Calculated properties

Crystal & Symmetry & Method & Result \\
\hline
Na$_3$GdC$_3$O$_9$ & Ama2 & r2SCAN meta-GGA & phonon entropy at 50 K 22 J/(mol K); phonon entropy at 100 K 88 J/(mol K); phonon entropy at 200 K 216 J/(mol K); phonon entropy at 298 K 312 J/(mol K); phonon entropy at 600 K 523 J/(mol K); phonon entropy at 1000 K 704 J/(mol K) \\
Bi$_4$GaBa$_2$Li$_3$ & P-4m2 & r2SCAN+rVV10 & ΔE$_{hull}$ 3 meV/atom; cohesive energy (E$_{coh}$) 3.01 eV per atom; density of states at the Fermi energy 0.17 per eV per atom; band value of the electronic specific heat coefficient 4.1 mJ/(mol K²); D$_{calc}$ 7.07 g cm⁻³; energy of formation including the spin-orbit interaction -0.746 eV per atom \\